Calculated properties

| formula | space group | method | first-stage gravimetric Al uptake capacity [%] |
|---|---|---|---|
| monoclinic NaNiSbO4 | P2/c | r²SCAN | 7.4 |